DFT results

At the r2SCAN0 level, magnetoplumbite-type BaM (structure from r2SCAN with a Hubbard U correction) shows a computed energy band gap of 4.05 eV.